Simulation summary

| Formula | Space group | System | Functional | Result |
|---|---|---|---|---|
| Ba₂BiNa₃Sb₂Yb | Amm2 | - | r²SCAN+rVV10 | field gradient Vzz (Ba) 9.70 ×10²¹ V/m²; field gradient's asymmetry (Ba) 0.15; quadrupole coupling size (Ba) 55.3 MHz; highest NQR line (Ba) 27.8 MHz; field gradient Vzz (Bi) -13.8 ×10²¹ V/m²; field gradient's asymmetry (Bi) 0.09 |
| SrAl2O4 | P63 | Cr on Al's site, site 6c at 0.02 0.34 0.31 | r²SCAN with HSE06 band edges | unpaired electrons (charge +3) 0.00; unpaired electrons (charge +2) 1; unpaired electrons (charge +1) 2; unpaired electrons (charge 0) 3; unpaired electrons (charge -1) 4; unpaired electrons (charge -2) 5 |
| CuF₆Ge | P-1 | - | DFT (r2SCAN) | energy above hull 0.0 meV/atom; cohesive energy 3.97 eV/atom; density 4.44 g/cm³ |
| cesium sodium rhodium chloride CsNaRhCl₆ | P312 | - | r²SCAN+rVV10 | energy above hull 104 meV/atom; cohesive energy 3.11 eV/atom; density 2.71 g/cm³ |
| PdAuZn2 | P4/mmm | - | DFT (r2SCAN) | volume 14.8 Å³/atom |
| Cu₃PSe₄ | I-42m | - | hybrid DFT (HSE06) | formation energy -0.27 eV/atom |
| intermetallic Pd₅PtIn₆ | Cmmm | - | DFT (r2SCAN) | mean Bader basin volume (Pd) 18.4 Å³; mean Bader basin volume (Pt) 21.5 Å³; mean Bader basin volume (In) 16.0 Å³ |
| α-GaN | - | hydrogen–manganese defect pair (Hᵢ–Mn_{Ga}) | hybrid DFT (HSE06) | net spin moment (charge +2) 3 μB; net spin moment (charge +1) 4 μB; net spin moment (charge 0) 5 μB |
| Mg2Cu3Ga2 | C2/m | - | DFT (r2SCAN) | plasma frequency 5.87 eV; rms Fermi velocity 9.28 ×10⁵ m/s; resistivity times mean free path 14.0 ×10⁻¹⁶ Ω m²; lowest plasma frequency 4.41 eV; highest plasma frequency 7.06 eV; resistivity times mean free path along best axis 10.6 ×10⁻¹⁶ Ω m² |
| intermetallic LaRhPdAl₂ | P4/nmm | - | DFT (r2SCAN) | width of hyperbolic range 0.00 eV; mean interband ε2 from 800 to 2500 nm 43 |
| K3BiS3 | P213 | - | hybrid DFT (HSE06) | calculated band gap 3.42 eV |
| cesium rubidium cadmium bromide CsRb₂CdBr₅ | I4/mcm | - | r²SCAN+rVV10 | field gradient Vzz (Cs) -2.87 ×10²¹ V/m²; field gradient's asymmetry (Cs) 0.00; quadrupole coupling size (Cs) 0.238 MHz; highest NQR line (Cs) 0.051 MHz; field gradient Vzz (Rb) -3.69 ×10²¹ V/m²; field gradient's asymmetry (Rb) 0.17 |
| MgIr2Ga | P4/mmm | - | DFT (r2SCAN) | permittivity at 633 nm (ε1) 2.1; permittivity at 633 nm (ε2) 14 |
| copper indium titanium sulfide CuInTiS₃ | Cmcm | - | hybrid DFT (HSE06) | calculated band gap 0.37 eV |
| zinc-blende BeSe | F-43m | electrons | r²SCAN with spin–orbit coupling | Seebeck coefficient at 300 K (doping 1e+18 per cm³) -468 μV/K; Seebeck coefficient at 300 K (doping 1e+19 per cm³) -273 μV/K; Seebeck coefficient at 300 K (doping 1e+20 per cm³) -105 μV/K; Seebeck coefficient at 300 K (doping 1e+21 per cm³) -26 μV/K |
| intermetallic Y₂Ga₇ | P-3m1 | - | DFT (r2SCAN) | nearest neighbours (Ga–Ga) 2.63 Å; nearest neighbours (Y–Ga) 3.11 Å |